With HSE06, we obtain for In on Sn's site next to In on Sn's site in rutile SnO2 in P42/mnm a binding energy (positive if they attract) (In_Sn(0) + In_Sn(+1) → In_Sn–In_Sn(+1)) of 0.25 eV, a binding energy (positive if they attract) (In_Sn(0) + In_Sn(0) → In_Sn–In_Sn(0)) of 0.32 eV, a binding energy (positive if they attract) (In_Sn(-1) + In_Sn(0) → In_Sn–In_Sn(-1)) of 0.23 eV and a binding energy (positive if they attract) (In_Sn(-1) + In_Sn(-1) → In_Sn–In_Sn(-2)) of -0.39 eV.
Calculations on S on O's site next to interstitial Li in β-Ga2O3 in C2/m with HSE06 (remark: S_O–Li_i(+5) may not be converged; S_O(+4) may not be converged; the host may rearrange around S_O(+4)) yield a binding energy (positive if they attract) (Fermi level at the host's own trapped hole's level) of -1.05 eV.
Calculations on calcium on the yttrium site paired with germanium on the yttrium site in cubic yttrium sesquioxide in Ia-3, no. 206 with HSE06 (remark: some electrons of Ca_Y–Ge_Y(-3) may be the host's own; some electrons of Ge_Y(-2) may be the host's own) yield a binding energy (positive if they attract) (Ca_Y(-1) + Ge_Y(-2) → Ca_Y–Ge_Y(-3)) of -0.37 eV.
With PBE0, we obtain for silicon on the zirconium site paired with a missing zirconium atom in monoclinic zirconium(IV) oxide in P21/c, no. 14 (remark: Si_Zr–v_Zr(-4) may not be converged; v_Zr can rearrange into a lower defect) a binding energy (positive if they attract) (Si_Zr(0) + v_Zr(-4) → Si_Zr–v_Zr(-4)) of 2.14 eV.
Calculations on Zr on Hf's site next to Zr on Hf's site in monoclinic HfO2 in P21/c with r²SCAN yield a binding energy (positive if they attract) (Zr_Hf(0) + Zr_Hf(0) → Zr_Hf–Zr_Hf(0)) of 0.00 eV and a binding energy (positive if they attract) (Zr_Hf(-1) + Zr_Hf(0) → Zr_Hf–Zr_Hf(-1)) of 0.10 eV.
Calculations on substitutional aluminum paired with substitutional aluminum in cubic diamond (carbon) with HSE06 yield a binding energy (positive if they attract) (Al_C(0) + Al_C(+1) → Al_C–Al_C(+1)) of 3.35 eV, a binding energy (positive if they attract) (Al_C(0) + Al_C(0) → Al_C–Al_C(0)) of 2.88 eV, a binding energy (positive if they attract) (Al_C(-1) + Al_C(0) → Al_C–Al_C(-1)) of -0.23 eV and a binding energy (positive if they attract) (Al_C(-1) + Al_C(-1) → Al_C–Al_C(-2)) of -3.87 eV.
Calculations on a missing aluminum atom paired with hydrogen at an interstitial site in α-aluminum(III) oxide in R-3c, no. 167 with PBE0 (remark: the host may rearrange around v_Al–H_i(+1); v_Al can rearrange into a lower defect) yield a binding energy (positive if they attract) (v_Al(0) + H_i(+1) → v_Al–H_i(+1)) of 1.86 eV.
Calculations on hydrogen at an interstitial site paired with hydrogen at an interstitial site in disilicon dinitride oxide (Si2N2O) in Cmc21, no. 36 with PBE0 (remark: the host may rearrange around H_i–H_i(-2)) yield a binding energy (positive if they attract) (H_i(-1) + H_i(-1) → H_i–H_i(-2)) of -0.13 eV.
Calculations on substitutional boron paired with hydrogen at an interstitial site in α-germanium with HSE06 yield a binding energy (positive if they attract) (B_Ge(-1) + H_i(+1) → B_Ge–H_i(0)) of 0.80 eV.
Calculations on aluminum on the boron site paired with a missing boron atom in h-boron nitride in P63/mmc, no. 194 with PBE0 (remark: Al_B–v_B(0) has rearranged away from the named sites; v_B can rearrange into a lower defect) yield a binding energy (positive if they attract) (Al_B(0) + v_B(0) → Al_B–v_B(0)) of 2.74 eV.
With PBE0, we obtain for a lanthanum–oxygen divacancy in hexagonal lanthanum sesquioxide a binding energy (positive if they attract) (v_La(-3) + v_O(+2) → v_La–v_O(-1)) of 1.40 eV, a binding energy (positive if they attract) (v_La(-3) + v_O(+1) → v_La–v_O(-2)) of 0.65 eV and a binding energy (positive if they attract) (v_La(-3) + v_O(0) → v_La–v_O(-3)) of -0.17 eV.
Calculations on lanthanum on the calcium site paired with lanthanum on the calcium site in alpha-calcium difluoride with r²SCAN yield a binding energy (positive if they attract) (La_Ca(+1) + La_Ca(+1) → La_Ca–La_Ca(+2)) of -0.54 eV, a binding energy (positive if they attract) (La_Ca(0) + La_Ca(+1) → La_Ca–La_Ca(+1)) of 0.45 eV and a binding energy (positive if they attract) (La_Ca(0) + La_Ca(0) → La_Ca–La_Ca(0)) of 1.04 eV.
With r²SCAN, we obtain for carbon on the oxygen site paired with gallium on the indium site in bixbyite diindium trioxide (remark: the host may rearrange around C_O(+4)) a binding energy (positive if they attract) (C_O(+4) + Ga_In(0) → C_O–Ga_In(+4)) of 1.02 eV.
Calculations on fluorine on the oxygen site paired with an oxygen self-interstitial in ordered Hf0.5Zr0.5O2 in Pc, no. 7 (ordered alloy) with HSE06 (remark: the host may rearrange around F_O–O_i(0)) yield a binding energy (positive if they attract) (between neutral defects) of 2.96 eV.
With r²SCAN, we obtain for sodium on the zinc site paired with sodium on the zinc site in zinc-blende ZnS a binding energy (positive if they attract) (Na_Zn(-1) + Na_Zn(-1) → Na_Zn–Na_Zn(-2)) of -0.49 eV.
Calculations on carbon on the oxygen site paired with zirconium on the silicon site in alpha-quartz silicon(IV) oxide in P3221, no. 154 with HSE06 (remark: C_O–Zr_Si(-2) has rearranged away from the named sites) yield a binding energy (positive if they attract) (C_O(-2) + Zr_Si(0) → C_O–Zr_Si(-2)) of 1.25 eV.